{"formula": "Fd-3m ZnGa2O4(111) on Pmn21 Cu3AsS4(110)", "xc": "r²SCAN+rVV10 with HSE06 band edges", "valence offset (film less substrate) [eV]": -1.76, "conduction offset (film less substrate) [eV]": 1.69}
{"formula": "K2HoYSe4", "sg": "P2/m, no. 10", "xc": "r²SCAN+rVV10", "hole mass (along b) [m_e]": 0.51, "hole mass (along a) [m_e]": 0.51, "hole mass (normal to the ab plane) [m_e]": 3.0}
{"formula": "PaTa6Cl18", "sg": "R-3, no. 148", "xc": "r²SCAN+rVV10", "volume [Å³ per atom]": 25.4}
{"formula": "Tl3H2F", "sg": "I4/mmm, no. 139", "case": "in the K3H2F lattice", "xc": "MVS", "density of states within about 0.2 eV of the Fermi level [states/eV per atom]": 0.113}
{"formula": "TaNbW2", "sg": "Fm-3m, no. 225", "xc": "rSCAN", "density of states within about 0.2 eV of the Fermi level [states/eV per atom]": 0.707, "mean Fermi velocity [10⁵ m/s]": 6.867}
{"formula": "HoGaAl", "sg": "Cmcm, no. 63", "case": "spin polarization neglected", "xc": "r²SCAN", "remark": "4f levels left out", "theoretical band gap [eV]": 0.00}
{"formula": "Hf2CoNi", "sg": "Fm-3m", "xc": "r²SCAN", "formation energy [eV per atom]": -0.37}
{"formula": "Sc2Ni3IrSn4", "sg": "P-4m2", "xc": "r²SCAN", "magnetic moment [μB per atom]": 0.06}
{"formula": "Fr5O6At", "sg": "C2/m, no. 12", "xc": "r²SCAN+rVV10", "energy above hull [meV/atom]": 0.0, "density [g/cm³]": 7.97, "formation energy with spin-orbit coupling [eV/atom]": -1.154}
{"formula": "Mg2InSbTe2", "sg": "P63mc, no. 186", "xc": "G₀W₀@r²SCAN", "remark": "or more", "hole mass by G0W0, in the heaviest direction [mₑ]": 50}
{"formula": "Ca3Si3O8(OH)2", "sg": "P-1, no. 2", "case": "electron transport", "xc": "r²SCAN + spin-orbit coupling", "highest power factor over relaxation time (300 K) [×10¹⁰ W/(m K² s)]": 2.9, "highest power factor over relaxation time (600 K) [×10¹⁰ W/(m K² s)]": 7.9, "highest power factor over relaxation time (900 K) [×10¹⁰ W/(m K² s)]": 14}
{"formula": "Y2CoRhO6", "sg": "P21/c, no. 14", "xc": "r²SCAN+U", "field gradient Vzz (Y) [×10²¹ V/m²]": -7.39, "field gradient's asymmetry (Y)": 0.34, "field gradient Vzz (Co) [×10²¹ V/m²]": -2.04, "field gradient's asymmetry (Co)": 0.72, "quadrupole coupling size (Co) [MHz]": 20.7, "highest NQR line (Co) [MHz]": 4.20}
{"formula": "wurtzite GaN", "case": "titanium incorporated on the gallium sublattice", "xc": "DD-RSH-CAM", "remark": "further charges may be stable", "transition level above valence band (+1/0) [eV]": 3.09}
{"formula": "La3RhPd2InSn2", "sg": "Amm2, no. 38", "xc": "r²SCAN", "wavelength (dip in reflectance) [nm]": 410, "reflectance (dip in reflectance) [%]": 43}
{"formula": "K3NaH2O2Cl2", "sg": "Pm, no. 6", "xc": "r²SCAN+D3(BJ)", "remark": "doubtful", "hole mass (harmonic mean over directions) [m_e]": 3.543}
{"formula": "Rb2DyTmSe4", "sg": "P2/m", "xc": "r²SCAN+rVV10", "remark": "4f levels left out", "theoretical least direct gap [eV]": 2.25}